First-principles data

Q: What does PET-OMAD-S (machine-learned potential) give for Ta2Zr2CN in P3m1, No. 156?
A: The lowest optical phonon at the zone centre (negative if imaginary) is 52.37 cm⁻¹.

Q: What does r2SCAN give for Ti4Mo2Si5 in Ibam?
A: The energy of formation is -0.72 eV/atom.

Task: estimate the r2SCAN result for Ni6CuAl5 in Immm, No. 71.
Answer: field gradient Vzz (Cu) 0.29 ×10²¹ V/m², field gradient's asymmetry (Cu) 0.89, quadrupole coupling size (Cu) 1.53 MHz and highest NQR line (Cu) 0.859 MHz

Task: estimate the r2SCAN result for PdAsSe in P21/c, No. 14.
Answer: interband ε2 (3 eV) 14 and interband ε2 (5 eV) 5.5

Q: What does r2SCAN give for La2Co4SiGeN2 in Amm2, No. 38?
A: The density of states within about 0.4 eV of the Fermi level is 0.604 states/eV per atom, the spin polarisation near the Fermi level is -26.95 %, the shear modulus (Hill average) is 75.99 GPa, the Young's modulus (Hill average) is 194.4 GPa, the largest spin moment on one atom is 1.190 μB and the energy of mixing from LaCo2GeN and LaCo2SiN in the Cmcm structure is -1.826 meV/atom.

Task: estimate the r2SCAN result for zirconium-vacancy-assisted migration of zirconium-site cobalt in rock-salt ZrN in Fm-3m, No. 225 (remark: The lowest form has the vacancy as far from the guest as the definition allows, so they may repel, and be kept together only by the definition).
Answer: migration barrier (in all three dimensions) 3.10 eV

Task: estimate the r2SCAN result for Mn4GaSiC2 in P-6m2, No. 187.
Answer: interband ε2 (3 eV) 15 and interband ε2 (5 eV) 13

Q: What does HSE06+SOC give for conduction electrons in InS in R-3m, No. 166?
A: The highest power factor over relaxation time (300 K) is 1.7 ×10¹⁰ W/(m K² s), the highest power factor over relaxation time (600 K) is 6.0 ×10¹⁰ W/(m K² s) and the highest power factor over relaxation time (900 K) is 18 ×10¹⁰ W/(m K² s).

Q: What does HSE06+SOC give for conduction electrons in Cs2HgO2 in I4/mmm, No. 139?
A: The highest power factor over relaxation time (300 K) is 22 ×10¹⁰ W/(m K² s), the highest power factor over relaxation time (600 K) is 54 ×10¹⁰ W/(m K² s) and the highest power factor over relaxation time (900 K) is 73 ×10¹⁰ W/(m K² s).

Task: estimate the r2SCAN result for Mg4Sb2O in I4/mmm, No. 139 (using the Mg4Bi2O cell parameters).
Answer: lowest optical phonon at the zone centre (negative if imaginary) 88.66 cm⁻¹

Task: estimate the r²SCAN+rVV10 result for Cs2CeAsS3Cl2 in Pnma.
Answer: magnetisation 0.043 T

Task: estimate the r2SCAN result for DyNiBi in F-43m, No. 216 (temp. 300 K).
Answer: cubic forces at classical thermal displacements percent of harmonic 15, four phonon percent of heat carrying phonons scattering 7 and tunnelling percent of conductivity 1